Computed values

crystal  symmetry  experiment  method  remark  result
orthorhombic LiGdMnO3  Cmcm  -  r2SCAN+U  -  energy above the ground-state hull 299 meV per atom; crystallographic density D_x 6.17 g/cm3
trigonal YCu3S3  P-31m  YCu3S3 (trigonal, P-3): density 4.9 g/cm³ (X-ray)  DFT-r2SCAN  -  energy above the ground-state hull 0.0 meV per atom; atomization energy per atom 4.54 eV per atom; crystallographic density D_x 5.12 g/cm3
monoclinic Na4PbGe2Se6  C2  -  r2SCAN+rVV10  -  energy above the ground-state hull 0.0 meV per atom; atomization energy per atom 3.38 eV per atom; crystallographic density D_x 4.63 g/cm3; heat of formation with spin-orbit effects included -0.907 eV per atom
rhombohedral PbMo(BO3)2  R-3  -  r2SCAN+U  -  energy above the ground-state hull 42 meV per atom; crystallographic density D_x 5.84 g/cm3; heat of formation with spin-orbit effects included -2.190 eV per atom
cubic Rb2KCrH6  Fm-3m  -  DFT-r2SCAN  -  energy above the ground-state hull 0.0 meV per atom; atomization energy per atom 2.28 eV per atom; crystallographic density D_x 2.74 g/cm3
orthorhombic LiO3  Imm2  -  DFT-r2SCAN  -  energy above the ground-state hull 118 meV per atom; atomization energy per atom 3.18 eV per atom; crystallographic density D_x 2.35 g/cm3
tetragonal CuFeCrO4  P4_122  -  r2SCAN+U  -  energy above the ground-state hull 25 meV per atom; crystallographic density D_x 5.38 g/cm3
Ba2SmNbO6  Fm-3m  density 6.666 g/cm³  DFT-r2SCAN  4f levels left out  energy above the ground-state hull 9 meV per atom; crystallographic density D_x 6.49 g/cm3
triclinic C15H13FN2O3  P-1  -  r2SCAN+rVV10  -  energy above the ground-state hull 235 meV per atom; atomization energy per atom 5.12 eV per atom; crystallographic density D_x 1.57 g/cm3
monoclinic K2PbZrS4  P2/m  -  r2SCAN+rVV10  -  energy above the ground-state hull 7 meV per atom; atomization energy per atom 4.37 eV per atom; crystallographic density D_x 4.11 g/cm3; heat of formation with spin-orbit effects included -1.435 eV per atom
tetragonal Ba2SnTe2F2  P-4m2  -  r2SCAN+rVV10  -  energy above the ground-state hull 84 meV per atom; atomization energy per atom 4.52 eV per atom; crystallographic density D_x 5.34 g/cm3; heat of formation with spin-orbit effects included -2.420 eV per atom
orthorhombic Pr5Si3N9  Cmce  -  DFT-r2SCAN  4f levels left out  energy above the ground-state hull 0.0 meV per atom; crystallographic density D_x 6.34 g/cm3
rhombohedral KCa2AtO6  R3  -  DFT-r2SCAN  -  energy above the ground-state hull 39 meV per atom; crystallographic density D_x 4.48 g/cm3; heat of formation with spin-orbit effects included -1.692 eV per atom
orthorhombic K2Na2Sb2F10·3H2O  Cmcm  -  DFT-r2SCAN  -  energy above the ground-state hull 0.0 meV per atom; atomization energy per atom 3.78 eV per atom; crystallographic density D_x 3.22 g/cm3; heat of formation with spin-orbit effects included -2.169 eV per atom
orthorhombic C3H10N2O5  Pna2_1  -  r2SCAN+rVV10  -  energy above the ground-state hull 71 meV per atom; atomization energy per atom 4.29 eV per atom; crystallographic density D_x 1.63 g/cm3
beta-SnS  Cmcm  SnS (Pnma): cohesive energy 682 kJ/mol, or 3.53 eV per atom (heats of formation), formation enthalpy -100 kJ/mol (298 K); SnS (herzenbergite, Pnma): density 5.22 g/cm³  r2SCAN+rVV10  -  energy above the ground-state hull 23 meV per atom; atomization energy per atom 3.77 eV per atom; crystallographic density D_x 5.25 g/cm3; heat of formation with spin-orbit effects included -0.488 eV per atom
suolunite (Ca2Si2O5(OH)2·H2O)  Fdd2  density 2.683 g/cm³ (suolunite)  DFT-r2SCAN  -  energy above the ground-state hull 0.0 meV per atom; atomization energy per atom 5.29 eV per atom; crystallographic density D_x 2.72 g/cm3
monoclinic C14H14ClNO4  Cc  -  r2SCAN+rVV10  -  energy above the ground-state hull 254 meV per atom; atomization energy per atom 4.92 eV per atom; crystallographic density D_x 1.47 g/cm3
Cs3WCl7  P4/mbm  -  r2SCAN+U+rVV10  -  energy above the ground-state hull 37 meV per atom; crystallographic density D_x 3.88 g/cm3
tetragonal RuIn3  P4_2/mnm  -  DFT-r2SCAN  -  energy above the ground-state hull 0.0 meV per atom; atomization energy per atom 3.62 eV per atom; crystallographic density D_x 8.22 g/cm3
Ra2Cu2US5  C2/m  -  DFT-r2SCAN  -  energy above the ground-state hull 0.0 meV per atom; atomization energy per atom 4.75 eV per atom; crystallographic density D_x 6.62 g/cm3; heat of formation with spin-orbit effects included -1.652 eV per atom
monoclinic Rb3Y2ScS6  C2/m  -  r2SCAN+rVV10  -  energy above the ground-state hull 8 meV per atom; atomization energy per atom 4.94 eV per atom; crystallographic density D_x 3.58 g/cm3
CrNbO4  C2/m  -  r2SCAN+U  -  energy above the ground-state hull 39 meV per atom; crystallographic density D_x 4.67 g/cm3
trigonal Cs3NaPu2O9  P-3m1  -  DFT-r2SCAN  -  energy above the ground-state hull 53 meV per atom; atomization energy per atom 4.60 eV per atom; crystallographic density D_x 6.68 g/cm3; heat of formation with spin-orbit effects included -2.326 eV per atom